DFT results

At the optB88-vdW level, B2 FeRh [Pm-3m] shows a magnetic moment per formula unit of 4.21 μB.

According to r2SCAN, Ba₃IrO₅ [Immm] has a magnetic moment per formula unit of 0.00 μB.